First-principles data

compound, symmetry, functional, remark, result
Cs₃AgCl₄, C2, r2SCAN meta-GGA, -, volume of the unit cell 1052 Å³; number of formula units Z 4; volume per atom 32.87 Å³
double perovskite NaLa₂TaO₆, -, r2SCAN meta-GGA, -, unit-cell volume 277.6 Å³; number of atoms in the cell 20
In₃Sb₂, P3̄m1, r2SCAN+SOC, -, volume of the unit cell (Z = 1) 155.2 Å³
NaAlSbH, P6₃mc, r2SCAN+D3(BJ), -, unit cell volume 173.2 Å³; number of formula units Z 2
BaCu₃O₄, P4/mmm, r2SCAN meta-GGA, -, cell volume 119.6 Å³; number of atoms in the cell 8; volume per atom 14.95 Å³
NbAlN₂, P3̄m1, DFT (PBE), -, unit cell volume 39.18 Å³; number of formula units Z 1
Rh₃In, Pm3̄m, r2SCAN meta-GGA, -, unit cell volume (Z = 1) 60.32 Å³
Al₂NP, P3m1, DFT (PBE), -, unit-cell volume (4 atoms) 61.09 Å³; volume per atom 15.27 Å³
In₈N₅P₃, P3m1, HISS, -, unit-cell volume 294.9 Å³; number of formula units Z 1
double perovskite NaCa₂IO₆, -, r2SCAN meta-GGA, -, volume of the unit cell (Z = 2) 253.4 Å³
Co₂Pt₃Cu₂, R3m, DFT (PBEsol), doubtful, "volume of the unit cell (hexagonal axes, 21 atoms) 272.0 Å³"
AgInSn, F4̄3m, DFT (PBE), -, unit cell volume 332.1 Å³; number of atoms in the cell 12
Na2Cu2S3, C2/m, r2SCAN meta-GGA, -, cell volume (28 atoms) 502.9 Å³; volume per atom 17.96 Å³
Fe₄CoTl₅, P4/mmm, DFT (PBEsol), -, unit-cell volume (10 atoms) 165.2 Å³
Zr8Ni3Au, C222, r2SCAN meta-GGA, -, unit cell volume 457.0 Å³; number of atoms in the cell 24; volume per atom 19.04 Å³
GeBi2Sb2Se7, P3m1, rev-vdW-DF2, -, unit cell volume (Z = 1) 324.5 Å³
LaPt₃Ga₄, P4/mmm, r2SCAN meta-GGA, -, unit-cell volume (Z = 1) 151.4 Å³
GaAl₂P₃, I4̄m2, PET-OMAD-S (machine-learned potential), -, unit cell volume (12 atoms) 244.2 Å³
Sr₃As₁₂P₂, P2₁/c, r2SCAN+rVV10, -, unit-cell volume (Z = 2) 872.1 Å³
NbNi₃, Pmmn, DFT (PBEsol), -, cell volume V (Z = 2) 95.20 Å³
NiPtAgCuGa₄, Pmm2, r2SCAN meta-GGA, -, conventional cell volume 117.3 Å³; number of atoms in the cell 8
Cd5S4Se, Imm2, PET-MAD-S 1.6 (machine-learned potential), -, cell volume V (20 atoms) 520.1 Å³
Nb₂VRu, P4/mmm, r2SCAN meta-GGA, -, volume of the unit cell 62.64 Å³; number of formula units Z 1; volume per atom 15.66 Å³
ScAl3N4, P3m1, DFT (PBEsol), -, unit cell volume 90.86 Å³; number of formula units Z 1
NaCl-type FeN, -, r2SCAN meta-GGA, -, cell volume V 75.28 Å³; number of atoms in the cell 8; volume per atom 9.410 Å³
Li₇VAs₄, C2/c, DFT (PBEsol), -, volume of the conventional unit cell (48 atoms) 849.4 Å³
BAsF₆, R3̄, r2SCAN meta-GGA, -, cell volume V (hexagonal axes) 248.2 Å³; number of atoms in the cell 24
NdTeCl, P4/nmm, DFT (PBEsol), -, unit-cell volume 156.4 Å³; number of atoms in the cell 6; volume per atom 26.06 Å³
NaYBi6, P4/mmm, PET-OMAD-S (machine-learned potential), -, cell volume (8 atoms) 233.0 Å³
ZnCd₂Te₃, Cmc2₁, r2SCAN meta-GGA, -, conventional cell volume 788.8 Å³; number of formula units Z 4; volume per atom 32.87 Å³
Ca₆Zn₅Sn, Immm, DFT-LDA, -, cell volume V (Z = 2) 547.3 Å³
ZrNbMoB₇, R3̄m, DFT (PBE), -, unit cell volume (hexagonal axes) 557.4 Å³; number of formula units Z 6